DFT results

Calculations on Zn on Ga's site next to a vacancy of Ga in InGaZnO4 (P2/m) (an ordered alloy) with DFT (r2SCAN) (remark: Zn_Ga–v_Ga(-4) may not be converged; v_Ga can rearrange into a lower defect) yield a pairing energy (Zn(Ga)′ + V(Ga)′′′ -> (Zn(Ga)–V(Ga))′′′′, positive if bound) of -1.20 eV.